{"formula": "ScRhPdBi", "sg": "F-43m", "xc": "r2SCAN meta-GGA", "perceptual lightness L*": 73, "CIELAB a*": -6, "CIELAB b*": 3, "metric chroma C*ab": 6}
{"formula": "cinnabar-type mercuric selenide", "xc": "HSE06 hybrid DFT", "calculated band gap Eg [eV]": 1.42, "experiment": "HgSe (F-43m): band gap = 0.0 eV (zero-gap material)"}
{"formula": "beta-bismuth fluoride", "case": "calculated at 300 K", "xc": "r2SCAN meta-GGA", "phononic part of the thermal conductivity for heat flow along the crystallographic a axis [W m⁻¹ K⁻¹]": 2.2, "lattice thermal conductivity along the b axis [W m⁻¹ K⁻¹]": 1.9, "κL along c [W m⁻¹ K⁻¹]": 1.4}
{"formula": "Ag3BiTe4 (112) surface", "sg": "I-42m", "xc": "r2SCAN+rVV10", "surface energy [J m-2]": 0.34}
{"formula": "KNaAl2Sb8", "sg": "Pmn2_1", "case": "temperature: 600, bands: hse06, carriers: electrons, doping: 19", "xc": "phonons at Γ and the response to a field (r2SCAN+rVV10)", "total (electronic + ionic) dielectric constant passed to AMSET": 15.7, "effective polar-optical-phonon (POP) energy [meV]": 13}
{"formula": "Nd2Mn3Cu9As7", "sg": "P-6", "xc": "r2SCAN meta-GGA", "ε1 at 633 nm": 9.4, "imaginary permittivity ε″ at 633 nm": 24}
{"formula": "HgCdTeSe", "sg": "R3m", "xc": "HSE06 hybrid DFT", "calculated Eg^dir [eV]": 0.40}
{"formula": "Pd2GaAs", "sg": "P21/c", "xc": "r2SCAN meta-GGA", "PDOS(EF) of palladium 4d orbitals per eV per atom of Pd": 0.18, "PDOS(EF) of gallium 4s orbitals per eV per atom of Ga": 0.064, "PDOS(EF) of gallium 4p orbitals per eV per atom of Ga": 0.18, "PDOS(EF) of arsenic 4s orbitals per eV per atom of As": 0.054, "PDOS(EF) of arsenic 4p orbitals per eV per atom of As": 0.32}
{"formula": "TiZn2Al", "sg": "P4/mmm", "xc": "r2SCAN meta-GGA", "ε1 at 633 nm": 3.8, "imaginary permittivity ε″ at 633 nm": 18}
{"formula": "Ca2Zn2Ga", "sg": "C2/m", "xc": "r2SCAN meta-GGA", "absorptive part of the interband relative permittivity at 3 eV": 7.9, "absorptive part of the interband relative permittivity at 5 eV": 4.3}
{"formula": "KAuTe2 (100) surface", "sg": "P4/mbm", "case": "slab thickness = 4.0 Å", "xc": "WC", "conduction band minimum below the vacuum level [eV]": 3.99}
{"formula": "Si4Ge3Sn", "sg": "Cm", "case": "-3% isotropic strain within the (001) plane", "xc": "HSE06 hybrid DFT", "remark": "doubtful", "calculated Eg^dir [eV]": 0.735}
{"formula": "AgHgS", "sg": "C2/m", "xc": "r2SCAN+rVV10", "formation energy relative to the convex hull [meV/atom]": 24, "crystal binding energy relative to isolated atoms [eV per atom]": 2.47, "calculated density [g/cm3]": 8.18, "heat of formation with spin-orbit effects included [eV per atom]": -0.140}
{"formula": "Sr2ScGaS5", "sg": "Cmc2_1", "case": "calculated at 300 K", "xc": "r2SCAN meta-GGA", "single-grain lattice thermal conductivity κl (a axis, 100 nm grain) [W m⁻¹ K⁻¹]": 3.6, "lattice thermal conductivity κL of an individual 100 nm crystallite along the b axis [W m⁻¹ K⁻¹]": 0.91, "phonon thermal conductivity in the c direction inside one 100 nm grain [W m⁻¹ K⁻¹]": 1.2}
{"formula": "ScInAl", "case": "thin (11-20)-oriented layer, t ≈ 14 Å, outermost Al atoms replaced with Cd", "xc": "N12", "N(E) within ~0.2 eV of EF [states/eV per atom]": 0.636}
{"formula": "K2Ce(PO4)2", "sg": "I4_1/amd", "xc": "r2SCAN shifted to the HSE06 gap", "refractive index at 589 nm (E ⊥ c)": 1.80, "c-axis refractive index at 589 nm": 1.82}